First-principles data

K2 O4 Si1 Sr1 [I-42m, no. 121]
functional: PBEsol
remark: without LO-TO splitting
highest zone-center phonon frequency: 858 cm⁻¹

B2 Ca1 H16 N4 [C2/m, no. 12]
functional: r²SCAN+rVV10
remark: without LO-TO splitting
highest zone-center phonon frequency: 3478 cm⁻¹

Fe2VGa [Fm-3m]
functional: r2SCAN
remark: without LO-TO splitting
highest zone-center phonon frequency: 271 cm⁻¹

Br1 La1 Mo1 O4 [Pc, no. 7]
functional: r2SCAN
remark: without LO-TO splitting
highest zone-center phonon frequency: 949 cm⁻¹

cristobalite-type boron phosphate [I-4, no. 82], under 12 GPa
functional: PET-OMAD-S (machine-learned potential)
remark: without LO-TO splitting
highest zone-center phonon frequency: 1081 cm⁻¹

Ba2SH2 [P-3m1]
functional: PBEsol
remark: without LO-TO splitting
highest zone-center phonon frequency: 741 cm⁻¹

vanadium phosphide (VP) [I4_1md, no. 109]
functional: r2SCAN
remark: without LO-TO splitting
highest zone-center phonon frequency: 408 cm⁻¹

Br4 In2 Na1 Rb1 [P2/m, no. 10], in the KNaIn2Br4 lattice
functional: r2SCAN
remark: without LO-TO splitting
highest zone-center phonon frequency: 128 cm⁻¹

In1 Mg2 [Immm, no. 71]
functional: PBEsol
remark: without LO-TO splitting
highest zone-center phonon frequency: 234 cm⁻¹

Li4CoH6 [P4/mnc]
functional: r2SCAN
remark: has imaginary modes; without LO-TO splitting
highest zone-center phonon frequency: 1562 cm⁻¹

Ba1 Bi6 O20 P4 [P-1, no. 2]
functional: r2SCAN
remark: without LO-TO splitting
highest zone-center phonon frequency: 1053 cm⁻¹

SrCrF6 [P312]
functional: PBEsol+U
remark: without LO-TO splitting
highest zone-center phonon frequency: 605 cm⁻¹

Ag3 Y2 Zr1 [P-3m1, no. 164]
functional: PET-OMat-S (machine-learned potential)
remark: without LO-TO splitting
highest zone-center phonon frequency: 145 cm⁻¹

In4 S3 Se1 [Cm, no. 8], +1% (100) biaxial strain, out-of-plane dimension fixed
functional: HSE06+D3(BJ)
remark: without LO-TO splitting
highest zone-center phonon frequency: 316 cm⁻¹

lithium metasilicate (Li2SiO3) [Cmc2_1, no. 36]
functional: r2SCAN
remark: without LO-TO splitting
highest zone-center phonon frequency: 1035 cm⁻¹

S3 Se1 V1 W1 [P3m1, no. 156]
functional: rVV10
remark: without LO-TO splitting
highest zone-center phonon frequency: 406 cm⁻¹